Formula & Symmetry & Case & Theory & Result \\
\hline
K2CdFeF6 & I4/mmm & - & r²SCAN+U & electron mass (in the ab plane) 0.52 m_e; electron mass (along c) 0.55 m_e \\
KBeAmF6 & P21/m & - & DFT-HSE06 & theoretical least direct gap 3.83 eV \\
2D heterostructure tin monoxide/Mo$_{x}$W$_{1-x}$Te$_{2}$ (x = 0.5) & - & - & r²SCAN+rVV10 with HSE06 band edges & electron barrier from the lower sheet into the upper 1.46 eV \\
Ca$_{2}$LaCu$_{4}$Si$_{4}$ & Immm & point defect V$_\text{Cu}$ (q = 0) (4-fold site), 33 atoms/cell & OFR2 & density of states within about 0.4 eV of the Fermi level 0.458 states/eV per atom \\
CuMg$_{2}$InS$_{4}$ & I$\bar{4}$2m & point defect V$_\text{S}$, under the most favorable growth conditions for the defect & r²SCAN with HSE06 band edges & formation energy with Fermi level in mid gap 2.00 eV \\
Si$_{5}$C & I$\bar{4}$m2 & 5 GPa & GFN1-xTB (tight binding) & theoretical band gap 0.0 eV \\
Cu$_{4}$ZnO$_{3}$ & P1 & - & DFT-r2SCAN & magnetic moment 0.0 μB per atom \\
Rb$_{2}$Co$_{3}$AcF$_{12}$ & R$\bar{3}$ & - & r²SCAN+U & magnetisation 0.42 T; spin polarisation at Fermi level -100 % \\